HfPS (P4/nmm) was studied in MACE-MPA-0 (machine-learned potential), where its volume per atom equals 16.3 Å³/atom.
CuOsF7 (copper osmium fluoride) (Imma) was studied in r²SCAN, where its average electron effective mass equals 7.20 mₑ.
Ga2SeSTe (Cc) was studied in LAK, where its calculated direct band gap equals 2.496 eV.
intermetallic MoPt4 (I4/m) was studied in MEAM (force field), where its Voigt–Reuss–Hill shear modulus equals 66.59 GPa, its Hill Young's modulus EH equals 184.6 GPa, its c11 equals 362.6 GPa, its c12 equals 233.8 GPa, its c13 equals 230.4 GPa and its c33 equals 327.1 GPa.
Within r²SCAN, intermetallic Ag4Zn3Al (P4/mmm) is found to have a volume per atom of 15.7 Å³/atom.
Within r²SCAN, intermetallic La5In (P-62m) is found to have an EFG Vzz (In) of -2.22 ×10²¹ V/m², a ηQ(In) of 0.00, an In quadrupolar coupling constant CQ (absolute value) of 41.5 MHz and a highest-frequency In NQR line of 6.92 MHz.
Within r²SCAN, Mg5Ag4Ga (P4/mmm) is found to have a CIELAB lightness L* of 92, a CIELAB a* of -3, a b* of 1 and a chroma in the CIE L*a*b* colour space of 3.
Within r²SCAN, Na2VPN4 (I-4) is found to have an energy above the convex hull of 10 meV atom⁻¹, an energy of cohesion of 4.52 eV per atom and a density of 3.09 g/cm³.